DFT results

1. Ca3AgMg2 (space group P4/mmm): DFT (LDA) unit cell volume 159.1 Å³, number of formula units Z 1
2. tetragonal SrWO4: DFT-PBEsol conventional cell volume 345.8 Å³, number of atoms in the cell 24
3. Ba4Cu2OSe2F4 (space group P-4m2): DFT (r2SCAN) cell volume 276.9 Å³, number of formula units Z 1, volume per atom 21.30 Å³
4. MgS (space group Pm-3n): DFT-PBE volume of the conventional unit cell (Z = 6) 340.7 Å³
5. Au5CuSn6 (space group P-3m1): DFT (LDA) unit cell volume (Z = 1) 255.1 Å³, volume per atom 21.26 Å³
6. YRhO3 (space group Pnma): hybrid DFT (HSE06) unit cell volume 225.6 Å³, number of formula units Z 4, volume per atom 11.28 Å³
7. tetragonal zircon BiVO4: DFT (LDA) unit cell volume (Z = 4) 329.5 Å³
8. Rh2CuNiAl2 (space group Fmm2): DFT (r2SCAN) cell volume V 367.4 Å³, number of atoms in the cell 24, volume per atom 15.31 Å³
9. Lu3S2 (space group R-3m): hybrid DFT (HSE06) unit cell volume (hexagonal axes, Z = 3) 335.4 Å³, volume per atom 22.36 Å³
10. FeB-type HfSi: revPBE+D3 volume of the unit cell (8 atoms) 131.4 Å³
11. PdMn (space group P4/mmm): DFT-PBEsol (remark: not the ground state) volume of the conventional unit cell 28.86 Å³, number of formula units Z 1
12. KAgSb2S4 (space group C2): DFT (r2SCAN) unit cell volume 441.0 Å³, number of formula units Z 2
13. CuAuZnGeS4 (space group I-4): PET-MAD-S 1.6 (machine-learned potential) cell volume (Z = 2) 316.7 Å³
14. BaPtTe2 (space group Cmcm): r2SCAN+rVV10 volume of the unit cell (Z = 4) 533.0 Å³
15. LuH3O3 (space group P6_3): DFT-PBE conventional cell volume (Z = 2) 119.7 Å³
16. Sr3Mn2O5F2 (space group I4/mmm): PBE+U cell volume V (Z = 2) 331.9 Å³